Computed values

Formula  Method  Remark  Result
bixbyite Gd2O3(110)/α-CaF2(110) interface  r²SCAN+rVV10 with HSE06 band edges  4f levels left out  VBO (Gd2O3 relative to CaF2) 3.03 eV; CBO (Gd2O3 relative to CaF2) -1.07 eV
monoclinic Ga2O3(100)/cubic GeTe(100) interface  r²SCAN+rVV10 with HSE06 band edges  -  VBO (Ga2O3 relative to GeTe) -3.20 eV; CBO (Ga2O3 relative to GeTe) 0.69 eV
tetragonal Zr3GeO8(101)/palmierite-type Ba3V2O8(01-12) interface  r²SCAN+rVV10 with HSE06 band edges  -  VBO (Zr3GeO8 relative to Ba3V2O8) 0.39 eV; CBO (Zr3GeO8 relative to Ba3V2O8) 0.76 eV
tetragonal AgGaSe2(101)/tetragonal CdGeAs2(101) interface, coincidence cell 2  r²SCAN+rVV10 with dielectric-dependent hybrid r²SCAN band edges  this method missed its lab check  VBO (AgGaSe2 relative to CdGeAs2) -1.10 eV; CBO (AgGaSe2 relative to CdGeAs2) 0.05 eV